1. tetragonal Y2Ni4CuP3 (P-4m2): r²SCAN energy above hull 45 meV/atom, cohesive energy 5.04 eV/atom, states at Fermi level 0.46 per eV per atom, unenhanced Sommerfeld coefficient 10.8 mJ/(mol K²), density 6.70 g/cm³
2. tetragonal Pd14SnTe (P4/mmm): r²SCAN energy above hull 30 meV/atom, cohesive energy 4.12 eV/atom, states at Fermi level 0.76 per eV per atom, unenhanced Sommerfeld coefficient 28.8 mJ/(mol K²), density 11.57 g/cm³, formation energy with spin-orbit coupling -0.181 eV/atom
3. rhombohedral CuNiF6 (R-3): r²SCAN+U vibrational entropy (50 K) 8.0 J/(mol K), vibrational entropy (100 K) 36.8 J/(mol K), vibrational entropy (200 K) 107.2 J/(mol K), vibrational entropy (298 K) 166.4 J/(mol K), vibrational entropy (600 K) 291.2 J/(mol K), vibrational entropy (1000 K) 389.6 J/(mol K)
4. tetragonal RhAl (rhodium aluminide) (P42/mmc): PBEsol+DMFT electronic heat capacity coefficient γ 2.800 mJ/(mol K²)
5. triclinic BaAg2VSeS3 (P1): PBEsol+DMFT electronic heat capacity coefficient γ 43.120 mJ/(mol K²)
6. tetragonal LaRu2Zn2C (P4/mmm): PBEsol+DMFT electronic heat capacity coefficient γ 7.404 mJ/(mol K²)
7. tetragonal AgAl3As2Te2 (P-4m2): PET-OMAD-S (machine-learned potential) lowest optical phonon at the zone centre (negative if imaginary) 36.05 cm⁻¹, mean linear thermal expansion coefficient at 300 K 5.621 10⁻⁶/K, mean Grüneisen parameter at 300 K 0.659, heat capacity at constant pressure at 300 K 184.16 J/(mol K), entropy at 298.15 K 280.08 J/(mol K)
8. triclinic PdAg4Au7 (P-1): r²SCAN energy above hull 0.0 meV/atom, cohesive energy 3.38 eV/atom, states at Fermi level 0.25 per eV per atom, unenhanced Sommerfeld coefficient 7.2 mJ/(mol K²), density 15.45 g/cm³, formation energy with spin-orbit coupling -0.087 eV/atom
9. monoclinic Ca2V2O7 (calcium pyrovanadate) (C2/m): r²SCAN lowest optical phonon at the zone centre (negative if imaginary) 117.1 cm⁻¹, mean linear thermal expansion coefficient at 300 K 2.830 10⁻⁶/K, mean Grüneisen parameter at 300 K 0.314, heat capacity at constant pressure at 300 K 204.1 J/(mol K), entropy at 298.15 K 221.9 J/(mol K); vs experiment: Ca2V2O7 (P-1): heat capacity = 50.08 cal/(mol K) (298 K), standard entropy = 220.5 J/(mol K) (298 K)
10. hexagonal ordered Ba0.5Ca0.5As (P-6m2): r²SCAN+rVV10 vibrational entropy (50 K) 10.6 J/(mol K), vibrational entropy (100 K) 30.6 J/(mol K), vibrational entropy (200 K) 59.6 J/(mol K), vibrational entropy (298 K) 78.4 J/(mol K), vibrational entropy (600 K) 112.6 J/(mol K), vibrational entropy (1000 K) 137.8 J/(mol K)
11. tetragonal Pd4Au4In (I4/mmm): r²SCAN energy above hull 58 meV/atom, cohesive energy 3.83 eV/atom, states at Fermi level 0.34 per eV per atom, unenhanced Sommerfeld coefficient 7.20 mJ/(mol K²), density 14.8 g/cm³, formation energy with spin-orbit coupling -0.230 eV/atom
12. SrCu2Si2 (Fmmm): GGA-PBEsol mean linear thermal expansion coefficient at 300 K 13.14 10⁻⁶/K, mean Grüneisen parameter at 300 K 1.634, heat capacity at constant pressure at 300 K 118.25 J/(mol K), entropy at 298.15 K 152.35 J/(mol K)
13. tetragonal Ti2Pd5Cu (I4/mmm): PBEsol+DMFT electronic heat capacity coefficient γ 38.312 mJ/(mol K²)
14. trigonal Sr2Cd6In (P-3m1), element: Sr: PBEsol, harmonic ratio of the lowest phonon gap's upper edge to its lower (1 if there is no gap) by PBEsol 1, zero-point energy by PBEsol 15.8 meV per atom, vibrational entropy at 298 K by PBEsol 448.2 J/(mol K), mean frequency of Sr's vibrations by PBEsol 91 cm⁻¹, mean force constant of Sr by PBEsol 46 N/m, root-mean-square displacement of Sr along one axis at 0 K by PBEsol 0.049 Å
15. monoclinic Nb2MoO6 (P2/c): r²SCAN+U vibrational entropy (50 K) 8.1 J/(mol K), vibrational entropy (100 K) 34.2 J/(mol K), vibrational entropy (200 K) 99.9 J/(mol K), vibrational entropy (298 K) 160.2 J/(mol K), vibrational entropy (600 K) 295.2 J/(mol K), vibrational entropy (1000 K) 404.1 J/(mol K)
16. hexagonal Ta2Cu3Ge (P63/mmc): r²SCAN energy above hull 87 meV/atom, cohesive energy 5.35 eV/atom, states at Fermi level 0.78 per eV per atom, unenhanced Sommerfeld coefficient 11.04 mJ/(mol K²), density 12.57 g/cm³, formation energy with spin-orbit coupling -0.110 eV/atom
17. orthorhombic La2Cu2In (Pbam): r²SCAN energy above hull 8 meV/atom, cohesive energy 3.98 eV/atom, states at Fermi level 0.80 per eV per atom, unenhanced Sommerfeld coefficient 9.40 mJ/(mol K²), density 7.08 g/cm³
18. trigonal Li2HfAsP (P3m1): r²SCAN energy above hull 3 meV/atom, cohesive energy 4.18 eV/atom, states at Fermi level 0.04 per eV per atom, unenhanced Sommerfeld coefficient 0.45 mJ/(mol K²), density 5.65 g/cm³, formation energy with spin-orbit coupling -1.025 eV/atom
19. monoclinic Zr4TaNbN6 (Pm): a learned potential, quasi-harmonic to first order, at constant pressure, without any electrons' part, on a structure that the potential relaxed and DFT didn't heat capacity at constant pressure at 300 K by a learned potential 227 J/(mol K)
20. rhombohedral Hf3Ru4Al (R-3m): r²SCAN energy above hull 0.0 meV/atom, cohesive energy 6.83 eV/atom, states at Fermi level 0.37 per eV per atom, unenhanced Sommerfeld coefficient 7.04 mJ/(mol K²), density 12.56 g/cm³, formation energy with spin-orbit coupling -0.856 eV/atom
21. glassy (Al2O3)0.488(MgO)0.272(B2O3)0.112(TiO2)0.128: r²SCAN+rVV10 (remark: a learned potential made the glass) vibrational entropy at 300 K 1.65 k_B per atom, zero-point energy 92.9 meV/atom
22. rhombohedral NbV3Te8 (R-3m), sheet, 2L: PBEsol+DMFT electronic heat capacity coefficient γ 132.2 mJ/(mol K²)
23. monoclinic Ba3Pd2Cu2 (C2/m): r²SCAN energy above hull 45 meV/atom, cohesive energy 3.47 eV/atom, states at Fermi level 0.33 per eV per atom, unenhanced Sommerfeld coefficient 5.39 mJ/(mol K²), density 6.29 g/cm³
24. melt-quenched amorphous Mo72Ti16Si12 (at.%): r²SCAN (remark: a learned potential made the glass) vibrational entropy at 300 K 3.72 k_B per atom, zero-point energy 35.5 meV/atom
25. tetragonal V2Ir3In (P4/mmm): PBEsol+DMFT electronic heat capacity coefficient γ 17.628 mJ/(mol K²)
26. tetragonal Ag2AlBO4 (I-4): r²SCAN isochoric heat capacity (50 K) 37.6 J/(mol K), isochoric heat capacity (100 K) 68.0 J/(mol K), isochoric heat capacity (200 K) 110.4 J/(mol K), isochoric heat capacity (298 K) 138.4 J/(mol K), isochoric heat capacity (600 K) 177.6 J/(mol K), isochoric heat capacity (1000 K) 190.4 J/(mol K)
27. orthorhombic Ca3Hg (Pnma): r²SCAN energy above hull 0.0 meV/atom, cohesive energy 2.03 eV/atom, states at Fermi level 0.48 per eV per atom, unenhanced Sommerfeld coefficient 4.52 mJ/(mol K²), density 3.79 g/cm³, formation energy with spin-orbit coupling -0.384 eV/atom; vs experiment: formation enthalpy = -118 kJ/mol (298 K, Knudsen effusion mass spectrometry)
28. orthorhombic BiCuSnS4 (Imma): r²SCAN energy above hull 57 meV/atom, cohesive energy 3.43 eV/atom, states at Fermi level 0.03 per eV per atom, unenhanced Sommerfeld coefficient 0.56 mJ/(mol K²), density 5.46 g/cm³, formation energy with spin-orbit coupling -0.339 eV/atom
29. infinite-layer CaCuO2, under uniaxial strain of +0.75% in the [110] direction: PBEsol+DMFT electronic heat capacity coefficient γ 3.900 mJ/(mol K²)
30. IrNi4, (100) film, thickness ≈ 8 Å, indexed as {310} in the underlying cubic cell: PBEsol+DMFT electronic heat capacity coefficient γ 55.50 mJ/(mol K²)
31. orthorhombic Hf2Rh5As (Pbam): r²SCAN energy above hull 0.0 meV/atom, cohesive energy 6.26 eV/atom, states at Fermi level 0.07 per eV per atom, unenhanced Sommerfeld coefficient 1.28 mJ/(mol K²), density 12.97 g/cm³, formation energy with spin-orbit coupling -0.911 eV/atom
32. tetragonal LaCoNiAs2 (I-4m2), (100) facet, 8.1 Å thin film: PBEsol+DMFT electronic heat capacity coefficient γ 22.245 mJ/(mol K²)